Compound	Method	Remark	Result	expt.
tetragonal MoO2(101) covered by hexagonal MoC(11-20)	r²SCAN+rVV10	-	W_sep 4.00 J/m^2; shortest distance across the interface 2.07 Å	-
P4/mmm TiAlN2(001) [rock salt (100)] on I41/amd YSi2(001)	r²SCAN+rVV10	-	W_sep 1.90 J/m^2; shortest distance across the interface 1.96 Å; work function difference (TiAlN2 minus YSi2) -2.86 eV	-
rock-salt MgO(100) covered by cubic Ti2C(100), fit 2	r²SCAN+rVV10	this method failed a lab check: work of separation	W_sep 0.622 J/m^2	-
tetragonal Pb2ZrTiO6(110) [perovskite (100)] covered by orthorhombic CsPbBr3(010)	r²SCAN+rVV10	-	W_sep 0.940 J/m^2; shortest distance across the interface 2.60 Å; interface dipole (ID) 1.39 eV	-
hexagonal AlN(10-10) covered by tetragonal MgSiAs2(100)	r²SCAN+rVV10	-	W_sep 1.87 J/m^2; shortest distance across the interface 1.86 Å; interface dipole (ID) 0.69 eV	-
rhombohedral YOF(0001) covered by cubic SrTe(100)	r²SCAN+rVV10	-	W_sep 0.39 J/m^2; shortest distance across the interface 2.54 Å; interface dipole (ID) 0.37 eV	-
P4/nmm AcOBr(001) on P42/mnm FeGa3(001)	r²SCAN+rVV10	-	W_sep 0.30 J/m^2; shortest distance across the interface 3.37 Å; interface dipole (ID) -0.17 eV	-
TaNi2TeSe bilayer	r²SCAN+rVV10	this method failed a lab check: work of separation	work of separation W_sep 0.363 J/m^2	-
Cu(111) deposited on β-gallia-type Al2O3(100)	r²SCAN+rVV10	this method failed a lab check: a work of adhesion's change between two substrates	W_sep 0.55 J/m^2; adhesion work (no more than twice the surface energy of the metal) 0.55 J/m^2; Young–Dupré contact angle 135 degrees	Cu on Al2O3: work of adhesion = 0.49 J/m² (liquid metal, at metal's melting point)
Pm-3m PbTiO3(100) on F-43m GaAs(100), fit 2	r²SCAN+rVV10	-	W_sep 1.25 J/m^2; shortest distance across the interface 1.88 Å; interface dipole (ID) -0.448 eV	-
TaN(11-20) (P-6m2) covered by tetragonal MoO2(101)	r²SCAN+rVV10	-	W_sep 3.93 J/m^2; shortest distance across the interface 2.08 Å	-
P212121 GeF2(101) on Pna21 BeSiN2(010)	r²SCAN+rVV10	-	W_sep 1.87 J/m^2; shortest distance across the interface 1.62 Å; interface dipole (ID) -0.376 eV	-
trigonal Si3N4(10-10) covered by cubic CeO2(110)	r²SCAN+rVV10	-	W_sep 2.47 J/m^2; shortest distance across the interface 1.61 Å; interface dipole (ID) -2.23 eV	-
hexagonal BeO(11-20) covered by tetragonal Mo5Si3(110)	r²SCAN+rVV10	this method failed a lab check: work of separation	W_sep 1.29 J/m^2	-
rhombohedral Al2O3(01-12) covered by tetragonal TaO2(100), fit 2	r²SCAN+rVV10	this method failed a lab check: work of separation	W_sep 1.69 J/m^2	-
Fm-3m TiN(100) on Fdd2 Sr3As4(010)	r²SCAN+rVV10	this method failed a lab check: work of separation	W_sep 0.65 J/m^2	-